| Crystal | Space group | Theory | Result | measured |
|---|---|---|---|---|
| O<sub>2</sub>V | Pca2<sub>1</sub>, #29 | r2SCAN+U | ΔE<sub>hull</sub> 0.0 meV atom⁻¹; volumetric mass density 4.69 g/cc | O2V (P21/c): density = 4.65 g/cm³ (specific gravity) |
| Se<sub>3</sub>Sn<sub>2</sub> | Pnma, #62 | r2SCAN+rVV10 | ΔE<sub>hull</sub> 6 meV atom⁻¹; E<sub>coh</sub> 3.46 eV per atom; volumetric mass density 5.84 g/cc; DFT+SOC formation energy -0.445 eV per atom | - |
| BrF<sub>3</sub>FrSb | P-1, #2 | r2SCAN | ΔE<sub>hull</sub> 0.0 meV atom⁻¹; volumetric mass density 5.14 g/cc; DFT+SOC formation energy -2.344 eV per atom | - |
| Cl<sub>6</sub>Cs<sub>2</sub>FePb | Immm, #71 | r2SCAN+U+rVV10 | ΔE<sub>hull</sub> 15 meV atom⁻¹; volumetric mass density 4.13 g/cc; DFT+SOC formation energy -1.705 eV per atom | - |
| BiLiO<sub>2</sub> | Ibam, #72 | r2SCAN+rVV10 | ΔE<sub>hull</sub> 0.0 meV atom⁻¹; E<sub>coh</sub> 4.10 eV per atom; volumetric mass density 7.35 g/cc; DFT+SOC formation energy -1.544 eV per atom | - |
| In<sub>2</sub>Li<sub>2</sub>STe<sub>3</sub> | C2, #5 | r2SCAN+rVV10 | ΔE<sub>hull</sub> 12 meV atom⁻¹; E<sub>coh</sub> 3.22 eV per atom; volumetric mass density 4.59 g/cc; DFT+SOC formation energy -0.825 eV per atom | - |
| C<sub>8</sub>H<sub>3</sub>F<sub>2</sub>MnO<sub>5</sub> | P2<sub>1</sub>/c, #14 | r2SCAN+rVV10 | ΔE<sub>hull</sub> 448 meV atom⁻¹; E<sub>coh</sub> 5.29 eV per atom; volumetric mass density 1.94 g/cc | - |
| FrCr(CO3)2 | R-3 | r2SCAN+U | ΔE<sub>hull</sub> 0.0 meV atom⁻¹; volumetric mass density 4.64 g/cc; DFT+SOC formation energy -1.888 eV per atom | - |
| O<sub>12</sub>P<sub>3</sub>Sb<sub>2</sub> | R-3, #148 | r2SCAN | ΔE<sub>hull</sub> 35 meV atom⁻¹; E<sub>coh</sub> 4.87 eV per atom; volumetric mass density 3.81 g/cc; DFT+SOC formation energy -1.967 eV per atom | - |
| Br<sub>2</sub>HgIK | P2<sub>1</sub>/m, #11 | r2SCAN+rVV10 | ΔE<sub>hull</sub> 40 meV atom⁻¹; E<sub>coh</sub> 2.24 eV per atom; volumetric mass density 4.90 g/cc; DFT+SOC formation energy -1.021 eV per atom | - |
| C<sub>18</sub>H<sub>16</sub>Cl<sub>2</sub>N<sub>4</sub>Pd | P-1, #2 | r2SCAN+rVV10 | ΔE<sub>hull</sub> 224 meV atom⁻¹; E<sub>coh</sub> 5.01 eV per atom; volumetric mass density 1.86 g/cc | - |
| FO<sub>2</sub>V | P3<sub>1</sub>, #144 | r2SCAN | ΔE<sub>hull</sub> 16 meV atom⁻¹; E<sub>coh</sub> 5.43 eV per atom; volumetric mass density 3.46 g/cc | - |
| RbBe2PuCl8 | R-3 | r2SCAN+U | ΔE<sub>hull</sub> 38 meV atom⁻¹; volumetric mass density 3.35 g/cc | - |
| As<sub>2</sub>CrK<sub>3</sub>O<sub>8</sub> | P-3m1, #164 | r2SCAN+U | ΔE<sub>hull</sub> 41 meV atom⁻¹; volumetric mass density 3.72 g/cc | - |
| B<sub>6</sub>La<sub>4</sub>O<sub>15</sub> | C2/c, #15 | r2SCAN | ΔE<sub>hull</sub> 23 meV atom⁻¹; E<sub>coh</sub> 7.00 eV per atom; volumetric mass density 5.33 g/cc | - |
| Re2SCl12 | P21/m | r2SCAN+rVV10 | ΔE<sub>hull</sub> 7 meV atom⁻¹; E<sub>coh</sub> 3.07 eV per atom; volumetric mass density 3.70 g/cc; DFT+SOC formation energy -0.739 eV per atom | - |